Calculated properties

r²SCAN gives Ag₂PbCdO₄ (C2/m) a unit cell volume (Z = 2) of 254.1 Å³.

r²SCAN predicts that Mg₂ZnO₃ (Cc) has a unit cell volume of 283.8 Å³, a number of atoms in the cell of 24 and a volume per atom of 11.82 Å³.

r²SCAN gives KGaSnSe₄ (I222) a cell volume V (Z = 2) of 446.2 Å³.

PBEsol predicts that SrScCuS₃ (Cmcm) has a volume of the conventional unit cell of 464.8 Å³, a number of atoms in the cell of 24 and a volume per atom of 19.37 Å³.

r2SCAN+rVV10 predicts that CdV₂O₄ (Fd3̄m) (remark: not the ground state) has a cell volume of 646.3 Å³ and a number of formula units Z of 8.

r2SCAN+rVV10 gives Y(NH2)Te (Pnma) a cell volume V (20 atoms) of 336.6 Å³.

r²SCAN gives ErAuZn4 (F-43m) a conventional cell volume (24 atoms) of 403.6 Å³.

OFR2 predicts that Mg₂Sn₃O₈ (C2/m) has a unit cell volume (26 atoms) of 322.6 Å³ and a volume per atom of 12.41 Å³.

LDA predicts that Mg2Fe3Al (R-3m) has a unit cell volume (hexagonal axes, 18 atoms) of 239.3 Å³ and a volume per atom of 13.30 Å³.

r2SCAN+rVV10 gives Ca₅Au₂Te₂ (R3̄m) a unit-cell volume (hexagonal axes, Z = 3) of 850.0 Å³.

SCAN+rVV10 predicts that Na₂AgTl₃S₆ (C2/m) has a cell volume (Z = 2) of 509.4 Å³.

PBEsol predicts that ferroelectric NaNO₂ has a cell volume (Z = 2) of 106.1 Å³ and a volume per atom of 13.26 Å³.

r²SCAN gives TlTa12S8 (C2) a volume of the conventional unit cell of 874.0 Å³ and a number of formula units Z of 2.

r2SCAN+D3(BJ)-ATM+SOC predicts that NbSe₂Br₂ (C2/m) has a volume of the conventional unit cell (20 atoms) of 520.8 Å³ and a volume per atom of 26.04 Å³.

PBEsol gives PdNi₅Al₆ (C2/m) a unit cell volume (24 atoms) of 291.6 Å³.

r2SCAN+rVV10 gives SrCa2P (R-3m) a volume of the conventional unit cell (hexagonal axes) of 474.6 Å³ and a number of formula units Z of 3.

HSE03 gives BaCuZnSn (R3m) a unit-cell volume (hexagonal axes, 12 atoms) of 317.5 Å³ and a volume per atom of 26.46 Å³.

BEEF-vdW gives Sr₂HfZrP₄ (P2/m) a cell volume of 184.0 Å³ and a number of atoms in the cell of 8.

PBE predicts that H₂SnMoO₆ (R3̄) has a unit cell volume (hexagonal axes, Z = 3) of 273.1 Å³.

HSEsol predicts that HfZr2PtAuNiAl3 (Imm2) has a unit-cell volume of 608.3 Å³ and a number of atoms in the cell of 36.

r²SCAN gives CaZrNi₂Si₂ (P3̄m1) a volume of the conventional unit cell (6 atoms) of 102.6 Å³.

r2SCAN+D4 gives GaSbTe (R3̄m) a unit cell volume (hexagonal axes) of 585.5 Å³ and a number of formula units Z of 6.

r²SCAN gives MoAlSi (P3₂12) a unit cell volume of 127.4 Å³, a number of atoms in the cell of 9 and a volume per atom of 14.16 Å³.

r²SCAN predicts that Sc2SnC (P63/mmc) has a conventional cell volume of 145.9 Å³ and a number of atoms in the cell of 8.

HSE12s+SOC gives B20 PdAl a cell volume V (Z = 4) of 114.5 Å³.

r2SCAN+U gives Ba₂CoF₆ (C2/m) a volume of the unit cell of 280.3 Å³, a number of formula units Z of 2 and a volume per atom of 15.57 Å³.

PET-OMat-S+D3(BJ) (machine-learned potential) predicts that alpha-PbO2-type SnO₂ has a cell volume of 145.9 Å³ and a number of atoms in the cell of 12.

SevenNet-l3i5 (machine-learned potential) predicts that PbCr2O6 (P-31m) (remark: doubtful: it relaxed to a cell whose proportions differ from the given one's by over 8%) has a unit cell volume of 103.4 Å³ and a number of atoms in the cell of 9.

PBEsol gives RuIrCo₂Zn₁₂ (Fmm2) a unit cell volume of 825.0 Å³ and a number of atoms in the cell of 64.

HSEsol gives Pt₂Ni₃ (I4/mmm) (remark: doubtful) a unit cell volume of 126.0 Å³, a number of formula units Z of 2 and a volume per atom of 12.60 Å³.

LDA predicts that Ti₂Ga (P6₃/mmc) has a volume of the unit cell of 90.28 Å³ and a number of atoms in the cell of 6.

r²SCAN predicts that Mg₂Ru₅SiB₂ (P4/mbm) has a unit cell volume (20 atoms) of 248.6 Å³ and a volume per atom of 12.43 Å³.